{"formula": "osbornite (titanium(III) nitride)", "xc": "PBE", "unit cell volume [Å³]": 76.71, "number of formula units Z": 4}
{"formula": "chalcopyrite BCuSe2", "sg": "I-42d", "xc": "HSE06", "unit cell volume (16 atoms) [Å³]": 271.6}
{"formula": "ZrTe2", "sg": "P63mc", "xc": "r2SCAN+D3(BJ)", "unit cell volume (6 atoms) [Å³]": 189.0, "volume per atom [Å³]": 31.49}
{"formula": "AlGaSe3", "sg": "Cm", "xc": "MACE-MPA-0 (machine-learned potential)", "unit cell volume (Z = 4) [Å³]": 464.9}
{"formula": "AsBi4Mg5Se15Y15", "sg": "P4/mmm", "xc": "r2SCAN+rVV10", "unit cell volume [Å³]": 1010, "number of atoms in the cell": 40}
{"formula": "C10H18Br2N4S2Sn", "sg": "P-1", "xc": "r2SCAN+D3(BJ)", "unit cell volume (37 atoms) [Å³]": 411.7}
{"formula": "CuLa3O5", "sg": "P2_1/c", "xc": "r2SCAN", "unit cell volume [Å³]": 670.3, "number of formula units Z": 4, "volume per atom [Å³]": 18.62}
{"formula": "NaCu2O3", "sg": "Cmmm", "xc": "PBE", "unit cell volume [Å³]": 151.9, "number of atoms in the cell": 12}
{"formula": "BiCsMn", "sg": "P4/nmm", "xc": "r2SCAN+rVV10", "unit cell volume [Å³]": 210.9, "number of formula units Z": 2}
{"formula": "ordered AlP0.5As0.5", "sg": "P3m1", "xc": "SCAN", "unit cell volume [Å³]": 86.34, "number of atoms in the cell": 4, "volume per atom [Å³]": 21.58}
{"formula": "AlCu2O8Sc3", "sg": "R-3m", "xc": "PBEsol", "unit cell volume (hexagonal axes) [Å³]": 469.1, "number of atoms in the cell": 42, "volume per atom [Å³]": 11.17}
{"formula": "In4Se3S", "sg": "P3m1", "xc": "PBE+D3(BJ)", "unit cell volume [Å³]": 225.8, "number of formula units Z": 1}
{"formula": "Co3Nb4Rh", "sg": "Fmm2", "xc": "r2SCAN+rVV10", "unit cell volume [Å³]": 458.1, "number of formula units Z": 4}
{"formula": "CaCuMg6O8", "sg": "P4/mmm", "xc": "r2SCAN", "unit cell volume [Å³]": 159.0, "number of formula units Z": 1}
{"formula": "BiCdTe3Tl", "sg": "Cmcm", "xc": "r2SCAN+rVV10", "unit cell volume [Å³]": 791.3, "number of atoms in the cell": 24}
{"formula": "samarium sesquioxide", "sg": "C2/m", "xc": "HSE06", "unit cell volume [Å³]": 447.6, "number of formula units Z": 6, "volume per atom [Å³]": 14.92}
{"formula": "hieratite (KSF)", "xc": "RPBE", "unit cell volume (36 atoms) [Å³]": 630.1}
{"formula": "C4TaWZr2", "sg": "Pmm2", "xc": "LAK", "unit cell volume (8 atoms) [Å³]": 99.43, "volume per atom [Å³]": 12.43}
{"formula": "rock salt carborundum", "xc": "PET-MAD-S 1.6 (machine-learned potential)", "unit cell volume (8 atoms) [Å³]": 65.65}
{"formula": "V12Cu3Ni", "sg": "I4/mmm", "xc": "HSE06", "unit cell volume (Z = 2) [Å³]": 404.0}
{"formula": "SSe7Sn3Ti", "sg": "P3m1", "xc": "rVV10", "unit cell volume [Å³]": 307.1, "number of atoms in the cell": 12}
{"formula": "AsCLi2O7V", "sg": "P2_1/m", "xc": "r2SCAN", "unit cell volume [Å³]": 278.2, "number of formula units Z": 2}
{"formula": "AgCu", "sg": "P4/mmm", "xc": "r2SCAN", "unit cell volume (Z = 1) [Å³]": 28.80}
{"formula": "Bi2Cl2OSe", "sg": "Cm", "xc": "rVV10", "unit cell volume [Å³]": 304.6, "number of formula units Z": 2, "volume per atom [Å³]": 25.38}